Simulation summary

r2SCAN+U run on α-MnMoO4-type CrO4V finished: largest site-resolved magnetic moment = 2.34 μ_B, Js = 0.00 T, energy by which FM order is favored over the best competing order = -3 meV per magnetic atom [observed: CrO4V (CrO4V type, Cmcm): ordered moment = 2.1 μB (for Cr, neutron diffraction)]